Calculated properties

Pd6Al2Ge [P42/mnm] was studied in r²SCAN, where its states at the Fermi level equals 0.41 per eV per atom. Sc4TiN5 [I4/mmm] was studied in r²SCAN, where its states at the Fermi level equals 0.15 per eV per atom. Within r²SCAN, hexagonal Ce1 In1 Zn1 [P6₃/mmc, #194] is found to have a states at the Fermi level of 0.38 per eV per atom. Within r²SCAN, orthorhombic Co1 Ga1 Pr1 [Pnma, #62] is found to have a states at the Fermi level of 0.55 per eV per atom. tetragonal Se4 Ta1 [P4/mcc, #124] was studied in r²SCAN, where its states at the Fermi level equals 0.24 per eV per atom. orthorhombic Ir1 Ru1 V2 [Amm2, #38] was studied in r²SCAN, where its states at the Fermi level equals 0.58 per eV per atom. tetragonal Ca3 In12 Zn1 [P4/mmm, #123] was studied in r²SCAN, where its states at the Fermi level equals 0.38 per eV per atom. orthorhombic Bi1 Sb1 Ti6 [Amm2, #38] was studied in r²SCAN, where its states at the Fermi level equals 0.66 per eV per atom. Within r²SCAN, monoclinic Ca3 Ga4 Si2 [C2/m, #12] is found to have a states at the Fermi level of 0.34 per eV per atom. FeAl [Imma] was studied in r²SCAN, where its states at the Fermi level equals 0.41 per eV per atom. Within r²SCAN, monoclinic Au2 Mn1 Pd2 [C2/m, #12] is found to have a states at the Fermi level of 0.33 per eV per atom. Within r²SCAN, orthorhombic Al14 Si1 Zn1 [Amm2, #38] is found to have a states at the Fermi level of 0.37 per eV per atom. Within r²SCAN, monoclinic Fe4 Ni1 Pd2 Pt2 [C2/m, #12] is found to have a states at the Fermi level of 0.60 per eV per atom. Within r²SCAN, tetragonal Ca2 Ge1 Pt4 Si3 [P4̄m2, #115] is found to have a states at the Fermi level of 0.39 per eV per atom. orthorhombic Ag5 In5 Sr2 [Pmmm, #47] was studied in r²SCAN, where its states at the Fermi level equals 0.39 per eV per atom. hexagonal B2 Ca1 Ru3 [P6/mmm, #191] was studied in r²SCAN, where its states at the Fermi level equals 0.66 per eV per atom.